When NdNi2In (Pmma) is calculated with DFT-r2SCAN, the superconducting Tc at mu* = 0.10 in the absence of 4f moments is 0.00 K and the superconducting Tc at mu* = 0.16 in the absence of 4f moments is 0.00 K.